Formula & Symmetry & System & Method & Remark & Result \\
\hline
Na6Au2O & Fm-3m & - & r2SCAN & - & reflectance at 450 nm 21 %; reflectance at 550 nm 14 %; reflectance at 633 nm 41 %; reflectance at 650 nm 46 % \\
TiLi$_2$ & No. 191 & - & PBEsol & - & elastic tensor component C$_{13}$ 16.47 GPa; elastic tensor component C$_{33}$ 94.83 GPa; elastic tensor component C$_{44}$ 13.73 GPa; direction-averaged ω$_p$ 4.410 eV; ω$_p$ (basal plane) 3.455 eV; c-axis Drude plasma frequency 5.872 eV \\
CaMgP2O7 & P-1 & interstitial O & HSE06 & - & (2+/0) thermodynamic transition level above the valence band edge 0.78 eV; (2+/0) thermodynamic transition level below the conduction band edge 6.44 eV; (0/1-) thermodynamic transition level above the valence band edge 2.89 eV; (0/1-) thermodynamic transition level below the conduction band edge 4.33 eV; (1-/2-) thermodynamic transition level above the valence band edge 2.96 eV; (1-/2-) thermodynamic transition level below the conduction band edge 4.26 eV \\
SrFe2O5 & Pbam & - & r2SCAN+U & - & cell volume per atom 12.6 Å^3/atom \\
Rb$_4$Pd$_2$SeS$_3$ & No. 8 & - & PBEsol & - & bulk modulus B 34 GPa \\
Sr4Nb5O15 & C2/m & (100) surface & r2SCAN & - & surface energy γ 1.43 J m⁻² \\
Cs$_4$KCd$_3$F$_{12}$ & No. 229 & - & r2SCAN & - & cell volume per atom 18.9 Å^3/atom \\
Mo₂FeCsO₈ & P3̄, no. 147 & - & r2SCAN+U & - & principal EFG component V$_{zz}$ at the Cs site 0.126 ×10²¹ V/m²; asymmetry parameter of the electric field gradient at Cs 0.01; abs(C$_Q$) for Cs 0.010 MHz; max. NQR freq. (Cs) 0.002 MHz; principal EFG component V$_{zz}$ at the Fe site -0.32 ×10²¹ V/m²; asymmetry parameter of the electric field gradient at Fe 0.02 \\
MnGe$_2$ & No. 140 & - & r2SCAN & - & bulk modulus B 89 GPa \\
CsSnSbBr$_6$ & No. 149 & - & PBEsol & - & G$_H$ 2.35 GPa; VRH Young's modulus 6.54 GPa; elastic tensor component C$_{11}$ 17.34 GPa; elastic tensor component C$_{12}$ 13.71 GPa; elastic tensor component C$_{13}$ 8.19 GPa \\
AgSO$_4$·H$_2$O & No. 2 & - & r2SCAN & - & CBM effective mass 27.00 m_e \\
Na$_3$H$_2$At & No. 139 & +2% equibiaxial strain in (001) & r2SCAN & - & ε$_s$ 11.1 \\
Cs$_3$Rb(O$_2$)$_4$ & No. 121 & - & r2SCAN+rVV10 & - & energy above the convex hull 58 meV/atom; cohesive energy (E$_{coh}$) 3.12 eV per atom; density 3.66 g/cm³ \\
Hg2In2ClF & Pmc21 & - & r2SCAN+rVV10 & - & Hg 5d orbital occupancy per atom 10; mercury 5d band centre (filled states only, Fermi level at zero) -7.04 eV; In 5s orbital occupancy per atom 1.7; indium 5s band centre (filled states only, Fermi level at zero) -3.71 eV; In 5p orbital occupancy per atom 1.1; indium 5p band centre (filled states only, Fermi level at zero) -4.49 eV \\
La$_2$Ni$_2$Zn & No. 71 & - & r2SCAN & - & C44 13.0 GPa; C55 12.0 GPa; C66 28.6 GPa \\
Pa$_3$Cu$_2$Si$_4$ & No. 12 & - & r2SCAN & - & absolute local spin moment on Pa including SOC 0.00 μB; total spin magnetic moment with spin-orbit coupling 0.00 μB per formula unit \\
CrNi$_2$ & No. 62 & - & r2SCAN & - & bulk modulus B 256 GPa \\
K4EuP2S8 & Ibam & - & r2SCAN+rVV10 & - & S 3p orbital occupancy per atom 4.7; occupied S 3p band center relative to the valence band maximum -4.28 eV \\
V$_4$FeRh$_4$ & No. 139 & - & r2SCAN & - & logarithmic volume derivative of the magnetic moment 2.18; bulk modulus 223 GPa \\
CaVO2 & R-3m & (10-14) surface & r2SCAN+U & - & VBM depth below vacuum 1.93 eV \\
Mg$_6$ZnGa & No. 38 & - & r2SCAN & - & Zn-3d N(E$_F$) per eV per Zn atom 0.006; Ga-4s N(E$_F$) per eV per Ga atom 0.077; Ga-4p N(E$_F$) per eV per Ga atom 0.46 \\
Sc$_2$CuSi$_3$ & No. 69 & - & r2SCAN & - & bare conduction-electron plasma energy E$_p$ 3.18 eV; minimum unscreened ħω_p over polarizations 2.91 eV; lowest plasmon excitation energy 16.37 eV; fraction of incident sunlight absorbed by an opaque specimen 47 %; T$_{lum}$ (film thickness 10 nm) 21 %; energy width ΔE of the hyperbolic window 0.00 eV \\
Be$_2$PoTe & No. 122 & temperature: 300 & r2SCAN & - & r2SCAN BTE lattice thermal conductivity along c at 300 K 28.25 W m⁻¹ K⁻¹; r2SCAN gain in phonon thermal conductivity at 300 K with all elements monoisotopic 15.9 % \\
Zn$_2$TiO$_4$ & No. 164 & - & CAM-B3LYP & - & frequency of the lowest Γ-point optical mode (negative values denote imaginary frequencies) -79.34 cm^-1 \\
glassy In$_{0.6}$Al$_{0.4}$O$_{1.5}$ & - & - & r2SCAN+rVV10 & a learned potential made the glass & harmonic specific heat at 500 K 0.529 J/g·K; harmonic specific heat at 600 K 0.549 J/g·K \\
La$_2$PS & No. 59 & - & r2SCAN+rVV10 & - & mean Bader atomic volume of lanthanum 22.5 Å3; mean Bader atomic volume of phosphorus 31.6 Å3; mean Bader atomic volume of sulfur 29.3 Å3 \\
CuAlP$_2$Se$_6$ & No. 146 & evaluated at temperature T = 600 K & r2SCAN+rVV10 & - & lattice thermal conductivity κ$_L$ of an individual 100 nm crystallite along the a axis 1.1 W m⁻¹ K⁻¹; b-axis lattice thermal conductivity of a single 100 nm grain 1.1 W m⁻¹ K⁻¹; phonon thermal conductivity in the c direction inside one 100 nm grain 0.29 W m⁻¹ K⁻¹ \\
Tm$_2$Au$_2$In & No. 127 & (110)-oriented surface, top layer a half-occupied layer of In, then Tm & r2SCAN & - & surface energy γ 1.30 J m⁻² \\
Ca$_3$Ir & No. 62 & - & r2SCAN & - & ρ × λ (worst axis) 37.6 ×10⁻¹⁶ Ω m² \\
Sr$_4$PS$_2$Cl & No. 139 & - & r2SCAN+rVV10 & - & in-plane (ab) electron effective mass 0.37 m_e; electron effective mass along [001] 0.53 m_e \\
Ba$_4$Mg$_6$F$_{19}$ & No. 197 & - & r2SCAN & has imaginary modes; may be too low, without LO-TO splitting & maximum phonon wavenumber 503 cm^-1 \\
monoclinic HfO$_2$ & - & Vac$_{O}$–C$_{O}$ & r2SCAN & - & metastable (5+/4+) thermodynamic transition level above the valence band edge 1.46 eV; metastable (4+/3+) thermodynamic transition level above the valence band edge 1.66 eV; metastable (3+/2+) thermodynamic transition level above the valence band edge 1.97 eV; metastable (2+/1+) thermodynamic transition level above the valence band edge 1.51 eV; metastable (1+/0) thermodynamic transition level above the valence band edge 1.61 eV \\